First-principles data

[r2SCAN+rVV10] melt-quenched amorphous As–Te–Se (5 at.% As, 50 at.% Te and 45 at.% Se) (remark: a learned potential made the glass; its conductivities tend to be high): Cahill-Pohl minimum thermal conductivity at 300 K = 0.23 W/(m K), Cahill-Pohl minimum thermal conductivity at high temperature = 0.24 W/(m K), longitudinal speed of sound = 2.13 km/s, transverse speed of sound = 1.12 km/s
[r2SCAN+rVV10] melt-quenched amorphous CaO-Al2O3-SiO2-MgO (27.1 mol% Al2O3, 7.9 mol% SiO2 and 6.9 mol% MgO, balance CaO) (remark: a learned potential made the glass): Cahill-Pohl minimum thermal conductivity at 300 K = 1.1 W/(m K), Cahill-Pohl minimum thermal conductivity at high temperature = 1.3 W/(m K), longitudinal speed of sound = 6.24 km/s, transverse speed of sound = 3.25 km/s